Ca2Pt3Cu in R-3m by r2SCAN meta-GGA => cell length a 5.475 Å, c lattice constant 12.49 Å
AgCrGeS3 in Cmcm, orthorhombic by r2SCAN meta-GGA => electron effective mass m* 1.20 m₀